Q: What does r²SCAN give for RhAuPb2 [P-3m1]?
A: The net moment is 0.00 μB/formula unit.

Q: What does r²SCAN give for K4FeO3 [#12] (remark: another spin order may be lower)?
A: The net moment is 4.0 μB/formula unit.

Q: What does r²SCAN give for CoCrAs2 [#31]?
A: The net moment is 3.38 μB/formula unit.

Task: estimate the r²SCAN+rVV10 result for inverse spinel copper(II) ferrite [#74].
Answer: net moment 11.00 μB/formula unit

Q: What does r²SCAN+U+rVV10 give for Co3Mn4O14 [#146] (remark: the magnetic order is undecided)?
A: The net moment is 13.00 μB/formula unit.

Q: What does r²SCAN give for CaAl2HfO6 [C2/c]?
A: The net moment is 0.00 μB/formula unit.

Q: What does r²SCAN give for TaMn [#129]?
A: The net moment is 0.00 μB/formula unit.

Task: estimate the r²SCAN result for MgMnCu4Cd2 [#123].
Answer: net moment 0.00 μB/formula unit